Simulation summary

formula, space group, theory, remark, result
CoAgCu, P3m1, PBEsol, -, total spin moment 0.00 μB/formula unit
O6Pb2RuSn, #25, vdW-DF-cx, another spin order may be lower, total spin moment 1.29 μB per formula unit
CePI, C2/m, r2SCAN+rVV10, -, total spin moment 0.00 μB/formula unit
HfSbZr, #139, r2SCAN, -, total magnetic moment 0.00 μB/formula unit
MgNiO2, #123, r2SCAN, -, total magnetic moment per formula unit 0.00 μB
Fe2CoGe, P4/mmm, PBEsol+SOC, -, magnetic moment per formula unit 5.08 μB
CuNiSi, #189, r2SCAN, -, net magnetic moment 0.00 μB/formula unit
CaRh2Si, #62, r2SCAN, -, magnetic moment per formula unit 0.00 μB
(C2H6SBr)2(TeBr6), #2, r2SCAN+D4, -, magnetic moment 0.00 μB/formula unit
Ba3Si4, #71, r2SCAN+rVV10, -, magnetic moment 0.00 μB/formula unit
Zr2O3Te, P4/nmm, r2SCAN+rVV10, -, total moment μ_tot 0.00 μB per formula unit
NiMo2O7, P-1, HSE06, -, magnetic moment 0.00 μB/formula unit
H4Hg2Sr3, #139, r2SCAN, -, magnetic moment 0.00 μB per formula unit
AlSc, #63, PBE, -, net magnetic moment 0.21 μB/formula unit
VCrRu2, P4/mmm, LDA, another spin order may be lower, magnetic moment per formula unit 2.31 μB
CdNiSe4Sn, #82, PBEsol+SOC, not the ground state, total spin moment 1.94 μB/formula unit
1T-VTe2, P-3m1, HSEsol, other calculations of this phase find no net moment, total spin moment 1.57 μB per formula unit
LiNiFeV2O8, P-1, r2SCAN+U, -, magnetic moment 0.00 μB per formula unit
CrPb2, #139, r2SCAN+SOC, not the ground state, total magnetic moment per formula unit 4.11 Bohr magnetons
barium nickel pyrophosphate, #62, r2SCAN+rVV10, -, total moment μ_tot 0.00 μB per formula unit
La4CBiSb, Cmcm, r2SCAN+rVV10, -, magnetic moment 1.16 μB per formula unit
NbO4V, #65, PBE, other calculations of this phase find no net moment, total spin moment per formula unit 1.87 μB
CoMnO6Sr2, #123, PBEsol, other calculations of this phase find no net moment, magnetic moment 5.57 μB/formula unit
La3GaO6, R-3, PBEsol, -, total magnetic moment 0.00 μB per formula unit
TiAu2In, P4/mmm, r2SCAN-L, another spin order may be lower, total spin moment 0.90 μB per formula unit
MgMnNZn2, #123, PBEsol, not the ground state, magnetic moment 2.67 μB per formula unit
GaAlS3, P31c, r2SCAN, -, net magnetic moment 0.00 μB/formula unit
TiAlO3, R-3, r2SCAN+rVV10, other calculations of this phase find no net moment, magnetic moment 1.0 μB/formula unit
CCl2OPt, #81, r2SCAN+D4, -, magnetic moment per formula unit 0.00 μB
Ag5O4P, #31, r2SCAN+rVV10, -, total spin moment 0.00 μB/formula unit
C10Si9Ti, #115, r2SCAN+rVV10, -, total magnetic moment per formula unit 0.00 μB
MgMnNa2O4, #10, r2SCAN+U, -, total spin moment 0.00 μB/formula unit